Simulation summary

r2SCAN+U gives Co2 Cu1 F8 Na1 (Cmmm, #65) a Na-site V_zz of 1.05 ×10²¹ V/m², an asymmetry parameter η of the Na EFG tensor of 0.43, an unsigned quadrupole coupling constant (QCC) of Na of 2.64 MHz, a highest-frequency Na NQR line of 1.36 MHz, a Cu-site V_zz of -6.29 ×10²¹ V/m² and an asymmetry parameter η of the Cu EFG tensor of 0.29.
DFT (r2SCAN) predicts that Ca2RhPd3As4 (P-4m2) has a Ca-site V_zz of 0.40 ×10²¹ V/m², an asymmetry parameter η of the Ca EFG tensor of 0.69, an unsigned quadrupole coupling constant (QCC) of Ca of 0.394 MHz, a highest-frequency Ca NQR line of 0.080 MHz, a Rh-site V_zz of -2.07 ×10²¹ V/m² and an asymmetry parameter η of the Rh EFG tensor of 0.00.
DFT (r2SCAN) gives Ca2 Pt4 Zn3 (Cmce, #64) a Ca-site V_zz of 1.11 ×10²¹ V/m², an asymmetry parameter η of the Ca EFG tensor of 0.14, an unsigned quadrupole coupling constant (QCC) of Ca of 1.10 MHz and a highest-frequency Ca NQR line of 0.235 MHz.
DFT (r2SCAN) gives Fe2MnSi (P4/mmm) a Si-site V_zz of 0.98 ×10²¹ V/m² and an asymmetry parameter η of the Si EFG tensor of 0.00.
r2SCAN+U+rVV10 gives C12H18Dy2N2NiO20 (P-1) a N-site V_zz of -8.08 ×10²¹ V/m², an asymmetry parameter η of the N EFG tensor of 0.40, an unsigned quadrupole coupling constant (QCC) of N of 3.99 MHz, a highest-frequency N NQR line of 3.39 MHz, a Ni-site V_zz of -4.64 ×10²¹ V/m² and an asymmetry parameter η of the Ni EFG tensor of 0.54.
DFT (r2SCAN) predicts that La1 Rh1 Sn1 (Pnma, #62) has a La-site V_zz of 10.5 ×10²¹ V/m², an asymmetry parameter η of the La EFG tensor of 0.09, an unsigned quadrupole coupling constant (QCC) of La of 52.3 MHz, a highest-frequency La NQR line of 11.2 MHz, a Rh-site V_zz of 16.0 ×10²¹ V/m² and an asymmetry parameter η of the Rh EFG tensor of 0.07.
r2SCAN+rVV10 gives Cu1 Dy2 Rb1 Se4 (Cmcm, #63) a Rb-site V_zz of -1.38 ×10²¹ V/m², an asymmetry parameter η of the Rb EFG tensor of 0.73, an unsigned quadrupole coupling constant (QCC) of Rb of 4.46 MHz, a highest-frequency Rb NQR line of 2.42 MHz, a Cu-site V_zz of -2.58 ×10²¹ V/m² and an asymmetry parameter η of the Cu EFG tensor of 0.96.
DFT (r2SCAN) gives LaPd2Ga4 (Pnma) a La-site V_zz of 4.60 ×10²¹ V/m², an asymmetry parameter η of the La EFG tensor of 0.87, an unsigned quadrupole coupling constant (QCC) of La of 22.9 MHz and a highest-frequency La NQR line of 4.52 MHz.